| Formula | Symmetry | Case | Functional | Remark | Result | measured |
|---|---|---|---|---|---|---|
| rhombohedral Np1 O8 P2 Pb1 | #148 | - | r2SCAN+U | - | lead 6s occupation number per atom 2.0; normalized first moment of the occupied Pb 6s projected density of states about the VBM -5.80 eV; lead 6p occupation number per atom 0.7; normalized first moment of the occupied Pb 6p projected density of states about the VBM -3.37 eV; neptunium 6d occupation number per atom 1.3; normalized first moment of the occupied Np 6d projected density of states about the VBM -4.53 eV | - |
| Pt2Ge | P4/nmm | - | DFT (r2SCAN) | - | absorption cross section per unit volume of a small sphere in water from 400 to 700 nm 15 μm²/μm³; absorption cross section per unit volume of a small sphere in water from 700 to 1350 nm 3.7 μm²/μm³ | - |
| PdTiF6 | R-3 | - | DFT (r2SCAN) | - | bulk-to-shear modulus ratio 0.95; longitudinal elastic wave velocity (vl) 3.49 km/s; shear wave velocity 2.31 km/s; average sound speed v_avg 2.53 km/s; ΘD 316 K; κ_min 0.80 W/(m K) | - |
| tetragonal Ag3 Bi1 O3 | #80 | Bi self-interstitial (Biᵢ) | r2SCAN with HSE06 band edges | further charges may be stable | (3+/+) transition level above the valence band 1.17 eV; (3+/+) transition level below the conduction band 1.45 eV; (+/0) donor level above the valence band 1.63 eV; (+/0) donor level below the conduction band 0.98 eV; (0/-) acceptor level above the valence band 1.68 eV; (0/-) acceptor level below the conduction band 0.94 eV | - |
| trigonal In2 Te1 | #164 | - | r2SCAN+rVV10 | - | V/N 30.1 Å³/atom | - |
| orthorhombic K1 P1 | #19 | - | HSE06 with spin–orbit coupling | - | intrinsic Saa(900 K) -364 uV/K; intrinsic Seebeck coefficient along the b axis at 900 K -201 uV/K; intrinsic c-axis thermopower at 900 K -894 uV/K | - |
| film of hexagonal PdTe(101̄0) on cubic AlAs(110) | - | - | r2SCAN+rVV10 | - | smallest cross-interface atomic separation 2.55 Å; interfacial dipole energy 0.0644 eV | - |
| trigonal Ir1 Mg1 O6 Ru1 | #163 | 600 K | DFT (r2SCAN) | - | 50% thermal conductivity accumulation frequency 72 1/cm; 90% thermal conductivity accumulation frequency 186 1/cm | - |
| tetragonal Co1 Mn2 Ni1 | #119 | - | hybrid DFT (HSE06) | - | magnetization M 2.73 μB per atom | - |
| orthorhombic Si2 Th1 Y1(021) surface | #63 | - | DFT (r2SCAN) | on (021), next to Th, at a higher saddle than the lowest, with the bond at 1.27 Å | transition-state (TS) energy for N₂ splitting at the r2SCAN level -0.54 eV | - |
| orthorhombic Cd1 Se1 | #36 | - | hybrid DFT (HSE06) | - | calculated VBM–CBM gap 1.56 eV | Cd1 Se1 (hexagonal (α)): band gap = 1.7 eV (direct) |
| RbCu2(SO4)2(OH)·H2O | Cm | - | r2SCAN+U | - | ⟨μ_spin(Cu)⟩ including induced moments 1 μB | - |
| orthorhombic La3 Sb2 Y1 | #71 | Mössbauer signal from 121Sb nuclei | r2SCAN+rVV10 | - | Sb isomer shift relative to InSb 1.52 mm/s; quadrupolar coupling constant at the Sb nucleus 1.02 mm/s; electric field gradient Vzz at Sb -2.32 ×10²¹ V/m²; quadrupole asymmetry parameter for antimony 0.02 | - |
| trigonal Bi1 La3 S2 | #164 | - | r2SCAN+rVV10 | - | intensity reflection coefficient at 450 nm 31 %; intensity reflection coefficient at 550 nm 26 %; intensity reflection coefficient at 633 nm 24 %; intensity reflection coefficient at 650 nm 25 % | - |
| monoclinic Br2 Ca3 Si1 | #12 | - | r2SCAN+rVV10 | - | shear elastic modulus 18 GPa; elastic modulus (E) 45 GPa | - |
| cubic Cu3 O6 W1 | #205 | - | DFT (r2SCAN) | - | energy separation to the next valence band of the same spin 0.00 eV | - |
| monoclinic Ba1 Ca2 La1 Te4 | #10 | - | r2SCAN+rVV10 | - | interband contribution to ε2 at 3 eV 4.3; interband contribution to ε2 at 5 eV 7.6 | - |
| β-Na₂ThF₆ | - | n-type carriers | r2SCAN with spin–orbit coupling | The electrons are so heavy that they may hop rather than move in bands, which the calculation assumes | Seebeck coefficient S at T = 900 K and doping concentration 1e+18 cm⁻³ -884 uV/K; Seebeck coefficient S at T = 900 K and doping concentration 1e+19 cm⁻³ -686 uV/K; Seebeck coefficient S at T = 900 K and doping concentration 1e+20 cm⁻³ -487 uV/K; Seebeck coefficient S at T = 900 K and doping concentration 1e+21 cm⁻³ -288 uV/K | - |
| rhombohedral Bi1 Ge1 Se3 | #160 | - | r2SCAN+rVV10 | - | magnetization M 0.00 μB per atom | - |
| Pnnm CuSe2(010) on P6/mmm ZrB2(10-11) | - | - | r2SCAN+rVV10 | - | work of interfacial separation 2.32 J m-2; smallest cross-interface atomic separation 2.02 Å; contact potential difference 1.13 eV | - |
| half-Heusler TiNiSn | - | p-type conduction | r2SCAN with spin–orbit coupling | The undoped crystal's own electrons and holes change the coefficient by 10 μV/K or more up to 10¹⁹ per cm³ at 600 K and up to 10²⁰ at 900 K, and the second set's often at heavier doping and lower temperature too. Those values, of which some even have their sign reversed, hang on the gap, and on giving electrons and holes the same relaxation time. HSE06 gives these bands a gap of 0.60 eV | Seebeck coefficient S at T = 900 K and doping concentration 1e+18 cm⁻³ -48 uV/K; Seebeck coefficient S at T = 900 K and doping concentration 1e+19 cm⁻³ 40 uV/K; Seebeck coefficient S at T = 900 K and doping concentration 1e+20 cm⁻³ 346 uV/K; Seebeck coefficient S at T = 900 K and doping concentration 1e+21 cm⁻³ 213 uV/K | - |
| monoclinic Ba3 Ca2 N6 Si2 | #15 | self-trapped electron polaron | DFT (r2SCAN) | no self-trapped carrier was found | energy gain upon self-trapping 0.00 eV | - |
| FeCo5Ga2 | I4/mmm | - | MS-PBEl | - | average DOS within approximately ±0.2 eV of the Fermi level 0.676 states/eV per atom; spin polarization near EF -49.91 %; largest atomic spin magnetic moment 2.894 μB | - |
| monoclinic C₆H₁₀N₄ | #14 | - | r2SCAN+rVV10 | - | hole effective mass along a* 1.2 m_e; effective mass of holes in the b direction 3.0 m_e; mh* along c 8.5 m_e | - |